Calculated properties

At the r2SCAN level, amorphous Fe-Co-B-Hf alloy (17 at.% Co, 8 at.% B and 5 at.% Hf, balance Fe) (remark: a learned potential made the glass; this method failed its lab check) shows a vibrational thermal conductivity at 300 K of 0.82 W/(m K).
According to r2SCAN, amorphous Fe-B-Ta alloy (24 at.% B and 20 at.% Ta, balance Fe) (remark: a learned potential made the glass; this method failed its lab check) has a vibrational thermal conductivity at 300 K of 0.57 W/(m K).